[r²SCAN+U and HSE06] KMnPO4 in P-1: strongest infrared line = 1013 cm-1, strongest infrared line's intensity = 778 km/mol, total infrared intensity = 3722 km/mol, highest polar longitudinal frequency = 1124 cm-1
[PET-MAD-S 1.6 (machine-learned potential)] Ga2Al4N5As in Cm, monoclinic (remark: without LO-TO splitting): highest zone-center phonon frequency = 753 cm⁻¹
[r²SCAN+rVV10] Bi2SnS4 in Pnma, orthorhombic: electrons per atom (filled shells, S 3p) = 4.7, band centre from the valence band top (filled shells, S 3p) = -2.72 eV
[r²SCAN+U] Y2CrSbO7 in Imma: electron mass (along b) = 0.60 m_e, electron mass (along c) = 0.63 m_e, electron mass (along a) = 0.95 m_e
[r²SCAN] NiAu3 in P4/mmm: mean interband ε2 from 800 to 2500 nm = 73
[r²SCAN] ScNi4Ga8 in I4/mmm, tetragonal: mean interband ε2 from 800 to 2500 nm = 37
[r²SCAN + SOC] CsNbS6 in Cc: valence spin splitting = 23 meV, conduction spin splitting = 9 meV
[HSE] stannite-type Cu2ZnSiTe4, F_Te center (remark: further charges may be stable): transition level above valence band (+1/-1) = 1.06 eV, transition level below conduction band (+1/-1) = 0.08 eV
[r²SCAN+U] MnTi2GeO6 in R3: net magnetic moment = 0.00 μB per atom
[r²SCAN + SOC] Mg3CdSe4 in P-43m, cubic, conduction-band electrons: Seebeck coefficient at 300 K (doping 1e+18 per cm³) = -287 μV/K, Seebeck coefficient at 300 K (doping 1e+19 per cm³) = -116 μV/K, Seebeck coefficient at 300 K (doping 1e+20 per cm³) = -30 μV/K
[r²SCAN] In2HfO5 in P-3m1: volume = 13.4 Å³ per atom
[r²SCAN+rVV10] RbInPaCl6 in P-31c, trigonal: electron density of states mass = 13 m_e, effective density of conduction states at 300 K = 1.2e+21 per cm³, distance to the next conduction band of its spin = 0.00 eV, distance to the conduction bottom of the other spin = 0.30 eV, hole density of states mass = 21 m_e, effective density of valence states at 300 K = 2.4e+21 per cm³
[r²SCAN with HSE06 band edges] NaLaGa4S8 in Fddd, orthorhombic, La_Ga center, site 32h at 0.09 0.3 0.25: transition level above valence band (+1/0) = 1.08 eV, transition level below conduction band (+1/0) = 2.15 eV
[HSE06 + SOC] Y4Te2SeS4 in C2/m, monoclinic, p-type conduction: Seebeck coefficient at 600 K (doping 1e+18 per cm³) = 694 μV/K, Seebeck coefficient at 600 K (doping 1e+19 per cm³) = 496 μV/K, Seebeck coefficient at 600 K (doping 1e+20 per cm³) = 301 μV/K, Seebeck coefficient at 600 K (doping 1e+21 per cm³) = 116 μV/K
[r²SCAN+rVV10 shifted to the HSE06 gap] Cs5P5Se12 in P-4: refractive index at long wavelengths = 2.34, electronic permittivity = 5.48, refractive index at 589 nm = 2.57, birefringence at long wavelengths = 0.046, birefringence at 589 nm = 0.121, onset of direct absorption at 1 per μm = 2.51 eV
[r²SCAN] Sr2Cu4ZnGa3 in P-4m2, tetragonal: quadrupole coupling size (Zn) = 11.1 MHz, highest NQR line (Zn) = 3.34 MHz
[r²SCAN] KTlUO4 in I4mm, tetragonal: electron density of states mass = 43 m_e, effective density of conduction states at 300 K = 7e+21 per cm³, distance to the next conduction band = 0.07 eV, hole mass = 2.5 m_e, hole density of states mass = 4.1 m_e, effective density of valence states at 300 K = 2.1e+20 per cm³
[r²SCAN] Ba3Ag3In in Cmcm, orthorhombic: shear modulus = 11 GPa, Young's modulus = 29 GPa
[r²SCAN+U] InV3O8 in P1: elastic constant (C24) = -2.2 GPa, elastic constant (C25) = -0.7 GPa, elastic constant (C26) = -6.5 GPa, elastic constant (C34) = -6.8 GPa, elastic constant (C35) = -0.8 GPa, elastic constant (C36) = -3.5 GPa
[r²SCAN] Fe4Ni5 in I4/mmm: site moments (Fe) = 3.04 μB
[r²SCAN+rVV10] MnNb4Te8 in P63/mmc, hexagonal: states at Fermi level with spin-orbit coupling = 0.28 per eV per atom
[r²SCAN] Zr3Ni3Sb4 in I-43d, cubic: highest phonon frequency = 273 cm-1, mean phonon frequency = 158 cm-1, Debye temperature of the mean phonon frequency = 303 K, widest phonon gap = 28 cm-1, zero point energy = 29.4 meV/atom, isochoric specific heat at 298 K = 0.252 J/(g K)
[r²SCAN] Co5Au2Al6 in R-3m, rhombohedral: volume = 12.8 Å³ per atom
[r²SCAN] Zr2VPd9 in P4/mmm: electrons per atom (filled shells, Zr 4d) = 2.8, band centre from the Fermi level (filled shells, Zr 4d) = -3.37 eV, electrons per atom (filled shells, V 3d) = 3.6, band centre from the Fermi level (filled shells, V 3d) = -1.83 eV, electrons per atom (filled shells, Pd 4d) = 9.3, band centre from the Fermi level (filled shells, Pd 4d) = -3.32 eV
[r²SCAN] V3Co20B6 (1 0 0) surface in Fm-3m, cubic, 4 Co termination above 4 Co and VCo4B4: work function = 4.53 eV
[r²SCAN] NiMnTe3 in R-3, rhombohedral: volume = 23.8 Å³ per atom
[r²SCANh] LiYbW2O8 in P2/c, monoclinic: computed least direct gap = 3.18 eV
[r²SCAN with HSE06 band edges] LiGaSi2O6 clinopyroxene in C2/c, monoclinic, Li_Ga center, in the growth that favours it most (remark: The perfect crystal gains by a distortion that a defect or a carrier set off in another calculation, so it is probably unstable at 0 K, and these numbers are for the undistorted form): formation energy with Fermi level in mid gap = 1.12 eV
[r²SCAN] Hf2ZnSb in P21/m, monoclinic: states at the Fermi level = 0.43 per eV per atom
[r²SCAN + SOC] TeSe2 in P21, monoclinic (remark: The undoped crystal's own electrons and holes change the coefficient by 10 μV/K or more up to 10¹⁸ per cm³ at 900 K, and the second set's often at heavier doping and lower temperature too. Those values hang on the gap, and on giving electrons and holes the same relaxation time. r2SCAN usually makes a gap too narrow. HSE06 gives these bands a gap of 1.25 eV): undoped conductivity over relaxation time (600 K) = 0.0018 ×10¹⁸ per Ω m s, undoped conductivity over relaxation time (900 K) = 0.059 ×10¹⁸ per Ω m s
[GGA-PBEsol] Zn2TiSe2S2 in Fmm2: volume = 22.6 Å³ per atom
[r²SCAN] TiIrZn3 in P21/m, monoclinic: resistivity times mean free path along worst axis = 21.1 ×10⁻¹⁶ Ω m²